Simulation summary

According to DFT-PBEsol, BaLuTe2H (space group P4/mmm) (on the lattice of BaLuTe2F) has a calculated bandgap energy of 0.8 eV.

At the DFT-r2SCAN level, tetragonal YNi2IrB (space group P4/mmm) shows a boron electric field gradient (Vzz) of -0.64 ×10²¹ V/m², an EFG asymmetry (B) of 0.00, a B NQCC (absolute value) of 0.626 MHz and a highest-frequency B NQR line of 0.313 MHz.

According to DFT-r2SCAN, tetragonal ordered Hf0.75Ti0.25O2 (space group I-42m) has a phonon frequency ω of the mode with the highest Raman intensity of 318 cm-1, a percentage of the total Raman spectral area in the strongest line of 25, a scattering efficiency of the strongest Raman-active phonon of 270 ×10⁻⁹ per cm per sr, a total Raman efficiency S_tot of 1100 ×10⁻⁹ per cm per sr and an isotropic average of the electronic dielectric tensor of 5.00.

At the r2SCAN with independent particles and HSE06's gap, at long wavelengths level, γ-cuprous bromide (space group F-43m) (at the r2SCAN geometry) shows a refraction index of 2.11 and a birefringence magnitude of 0.000. As measured, CuBr (F-43m) has a refractive index of 2.16 (at 535 nm).

According to r2SCAN+rVV10, monoclinic La4AuPTe2 (space group P2/m) has an electron occupation of the 5d subshell per lanthanum atom of 2.1, an electron occupation of the 4f subshell per lanthanum atom of 0.2, an occupied La 4f band center relative to the Fermi level of -2.38 eV, an electron occupation of the 5d subshell per gold atom of 9.5, an occupied Au 5d band center relative to the Fermi level of -5.14 eV and an electron occupation of the 3p subshell per phosphorus atom of 3.8.

At the DFT-r2SCAN level, zircon gadolinium vanadate (at a temperature of 600 K) shows a median mean free path Λ of thermal energy carriers of 17 nm, a median group velocity of heat-carrying phonons of 3.1 km s⁻¹ and a median phonon lifetime (heat-carrying modes) of 5.0 ps.

According to r2SCAN+rVV10, monoclinic potassium hexabromotellurate has a one-dimensional rms displacement of K atoms at 298 K of 0.219 Å, a one-dimensional rms displacement of Te atoms at 298 K of 0.156 Å and a one-dimensional rms displacement of Br atoms at 298 K of 0.193 Å.

At the r2SCAN+rVV10 level, Rb2CoPt2S4 (space group C2/m) shows an atomic volume of 24 Å³ per atom.

According to DFT-r2SCAN, tetragonal Mn6FeIr (space group P4/mmm) has a magnetisation μ0M of 0.95 T and a spin polarization P at the Fermi energy of -72 %.

At the DFT-r2SCAN level, tetragonal YNbFe2 (space group P4/mmm) shows an yttrium electric field gradient (Vzz) of -9.79 ×10²¹ V/m², an EFG asymmetry (Y) of 0.08, a niobium electric field gradient (Vzz) of 9.11 ×10²¹ V/m², an EFG asymmetry (Nb) of 0.06, a Nb NQCC (absolute value) of 70.5 MHz and a highest-frequency Nb NQR line of 11.7 MHz.

According to DFT-r2SCAN, orthorhombic Mg6Pt2Sn (space group Immm) has a N(EF) with SOC of 0.38 per eV per atom.

At the DFT-r2SCAN level, orthorhombic W2PtNi (space group Pmm2) shows a density of states within about 0.2 eV of the Fermi energy of 0.634 states/eV per atom, a mean magnitude of the group velocity on the Fermi surface of 3.955 10⁵ m/s, a direction-averaged Drude plasma frequency of 4.955 eV and a directionally averaged resistivity–mean free path product of 10.04 10⁻¹⁶ Ω m².